Computed values

| Crystal | Symmetry | Case | experimental value | Method | Remark | Result |
|---|---|---|---|---|---|---|
| Al4GaSb5 | Imm2, no. 44 | - | - | r2SCAN+rVV10 | - | modulus of rigidity (G) 33 GPa; elastic modulus 82 GPa |
| CuO2F3 | P2/m, no. 10 | - | - | r2SCAN+rVV10 | - | electron band mass 2.90 m0 |
| H5As3O10 | P-1 | - | - | r2SCAN+rVV10 shifted to the HSE06 gap | - | real part of the refractive index at 589 nm with the electric field 57° off the b axis 1.69; index of refraction at 589 nm for light polarized 30° from the c-axis 1.72; refractive index for 589 nm light polarised at an angle of 30° to the a-axis 1.76 |
| MgCa2GeN | P4/mmm, no. 123 | - | - | r2SCAN | - | minimum magnesium–nitrogen bond distance d_min 2.03 Å; minimum calcium–nitrogen bond distance d_min 2.46 Å; minimum calcium–germanium bond distance d_min 3.19 Å |
| Ta2Pd3Se8 | Pbam | Pd vacancy, site 2a at 0 0 0, in the growth that favours it most | - | r2SCAN with HSE06 band edges | - | formation energy at the VBM for charge state +2 0.31 eV; formation energy at the VBM for charge state +1 0.67 eV; formation energy at the VBM for charge state 0 1.23 eV; formation energy at the VBM for charge state -1 1.93 eV; formation energy at the VBM for charge state -2 3.26 eV |
| KAgO | I4/mmm | substitutional neodymium impurity at the silver site | - | HSE06 | further charges may be stable; 4f levels left out | (+/2+) double donor level above the valence band 1.62 eV; (+/2+) double donor level below the conduction band 1.32 eV; (0/+) donor level above the valence band 2.39 eV; (0/+) donor level below the conduction band 0.55 eV |
| Mn3ZnC | Pm-3m | - | - | r2SCAN | - | average Bader volume of Mn 11.7 Å³; average Bader volume of Zn 16.8 Å³; average Bader volume of C 10.6 Å³ |
| iron(II) fluoride (110) (P42/mnm)/Cu2CdSiS4(110) (Pmn21) interface | - | - | - | r2SCAN+rVV10 | - | interfacial work of separation 0.563 J/m2; shortest interatomic distance across the interface 2.10 Å; interface dipole potential step ΔV -0.180 eV |
| Sn4PtPdSr2 | Amm2, no. 38 | - | - | r2SCAN | metallic, and in good metals electrons carry most of the heat | B/G 2.47; longitudinal wave speed c_L 3.39 km s⁻¹; speed of sound (transverse waves) 1.74 km s⁻¹; average speed of sound 1.95 km s⁻¹; Debye temperature θ_D 197 K; κ_L,min 0.44 W/mK |
| EuRbCs2F6 | P21/c, no. 14 | - | - | r2SCAN | - | magnetic moment per atom 0.60 Bohr magnetons per atom |
| PdFeHf2 | P4/mmm, no. 123 | - | - | r2SCAN | - | Im ε_inter at ħω = 0.5 eV 76; Im ε_inter at ħω = 0.75 eV 54; Im ε_inter at ħω = 1 eV 31; Im ε_inter at ħω = 1.25 eV 20; Im ε_inter at ħω = 1.5 eV 17; Im ε_inter at ħω = 2 eV 15 |
| ScRh3(111) (Pm-3m)/yttrium dihydride (111) (Fm-3m) interface | - | - | - | r2SCAN+rVV10 | - | interfacial work of separation 2.65 J/m2; shortest interatomic distance across the interface 1.70 Å; work function difference (ScRh3 minus YH2) 1.38 eV |
| LaF3 | P63cm, no. 185 | - | LaF3 (hexagonal, P-3c1): density 5.94 g/cm³ | r2SCAN | - | mass density 5.95 g/cm3 |
| Au3V2Nb | P4/mmm, no. 123 | fixed NbV2Rh3 cell | - | HSE06 | - | calculated band gap 0.00 eV |
| CdPtPuO6 | P-31c | - | - | r2SCAN | - | Cd-site V_zz -2.41 ×10²¹ V/m²; EFG asymmetry parameter η at the Cd site 0.00; O-site V_zz 10.2 ×10²¹ V/m²; EFG asymmetry parameter η at the O site 0.80; modulus of the oxygen nuclear quadrupole coupling e²Qq/h 6.34 MHz; highest zero-field quadrupole resonance frequency of the O nuclei 1.73 MHz |
| Zr2Rh2Sn | P4/mbm | - | - | r2SCAN | - | optical absorption per unit volume of a small spherical particle in water between 400 and 700 nm 12 μm²/μm³; optical absorption per unit volume of a small spherical particle in water between 700 and 1350 nm 4.8 μm²/μm³ |
| Pt3Pb2O8 | R-3m, no. 166 | - | - | HSE06 | - | calculated band gap 1.89 eV |
| stillwellite-type BaBPO5 | - | O_i center | - | r2SCAN with HSE06 band edges | - | zero-phonon line (ZPL) for electron capture at q = 0 4.40 eV; Franck–Condon shift for electron capture at charge 0 4.85 eV |
| Zn2SrO3 | Immm, no. 71 | H_i center | - | DD-RSH-CAM | - | (−/+) transition level above the valence band 3.92 eV; (−/+) transition level below the conduction band 0.46 eV |
| B19′ TiNi | - | - | - | PET-OMAD-S (machine-learned potential) | - | lowest Γ-point phonon frequency excluding acoustic modes (imaginary reported as negative) 156.7 cm^-1 |
| RuI2Br | Ama2, no. 40 | - | - | r2SCAN+rVV10 | - | Ru-site V_zz 3.24 ×10²¹ V/m²; EFG asymmetry parameter η at the Ru site 0.58; modulus of the ruthenium nuclear quadrupole coupling e²Qq/h 36.0 MHz; highest zero-field quadrupole resonance frequency of the Ru nuclei 10.2 MHz; Br-site V_zz -33.9 ×10²¹ V/m²; EFG asymmetry parameter η at the Br site 0.18 |
| Cr4Cu3AgO12 | Im-3, no. 204 | - | - | r2SCAN+U | - | magnetic moment per atom 0.00 Bohr magnetons per atom |
| Al3NaFr2F12 | R-3m, no. 166 | - | - | r2SCAN | - | convex hull distance ΔE_hull 0.0 meV per atom; mass density 4.89 g/cm3; formation energy per atom including spin-orbit coupling -3.651 eV atom⁻¹ |
| amorphous Hf54Zr46 oxynitride with 33% N | - | - | - | r2SCAN+rVV10 | a learned potential made the glass; this method failed its lab check; its conductivities tend to be low | thermal conductivity at 300 K from Allen-Feldman theory 0.849 W/mK; α(300 K) 0.348 mm²/s |
| GaAgSc2 | Fm-3m, no. 225 | - | - | r2SCAN | - | lowest Γ-point phonon frequency excluding acoustic modes (imaginary reported as negative) 86.71 cm^-1 |
| SnGe3Cl8 | P1, no. 1 | - | - | r2SCAN+rVV10 | - | average Bader volume of Sn 26.0 Å³; average Bader volume of Ge 20.7 Å³; average Bader volume of Cl 31.0 Å³ |
| C2H6ClN3OS | P21/c, no. 14 | - | - | r2SCAN+rVV10 | - | convex hull distance ΔE_hull 189 meV per atom; crystal binding energy relative to isolated atoms 4.01 eV atom⁻¹; mass density 1.74 g/cm3 |
| Si2SO3 | P1 | P1 order with 42% unlike pairs | - | HSE06 | - | E_f -2.33 eV atom⁻¹ |
| γ-Ca2SiO4 | Pnma | - | - | r2SCAN | - | frequency of the strongest IR mode 852 cm^-1; intensity of the strongest infrared line 721 km/mol; sum of IR intensities 4372 km/mol; maximum polar-mode LO frequency ω_LO 1014 cm^-1 |
| IrRhSrP2 | P3221, no. 154 | - | - | r2SCAN | - | P-site V_zz -2.58 ×10²¹ V/m²; EFG asymmetry parameter η at the P site 0.39 |
| NbTaCaO6 | P-31c, no. 163 | - | - | r2SCAN | - | O-site V_zz 0.88 ×10²¹ V/m²; EFG asymmetry parameter η at the O site 0.12; modulus of the oxygen nuclear quadrupole coupling e²Qq/h 0.543 MHz; highest zero-field quadrupole resonance frequency of the O nuclei 0.163 MHz |
| a-Si33C55N12 (2.682 g/cm3) | - | - | - | r2SCAN+rVV10 | a learned potential made the glass | phonon heat capacity C_v(500 K) in the harmonic approximation 1.06 J/(g K); phonon heat capacity C_v(600 K) in the harmonic approximation 1.14 J/(g K) |